DFT results

r2SCAN run on PaCsO3 (Pm-3m, #221) finished: CBM effective mass = 21.00 m_e